Simulation summary

When a strontium atom occupying a cesium lattice site (Sr_Cs) in CsOH·2H2O (Pca2_1) (site 4a at 0.15 0.4 0.39) is calculated with HSE06, the transition level above valence band (+1/0) is 6.02 eV, the transition level below conduction band (+1/0) is 0.41 eV, the transition level above valence band (0/-1) is 6.17 eV and the transition level below conduction band (0/-1) is 0.26 eV.
We ran r2SCAN shifted to the HSE06 gap on Ca3BN3 (P4/mmm) and found that its calculated onset above band gap is 0.92 eV, its onset of direct absorption at 10 per μm is 2.86 eV, its direct absorption at 589 nm is 0.090 per μm and its efficiency of an ideal solar cell 0.5 μm thick by direct absorption is 11.2 %.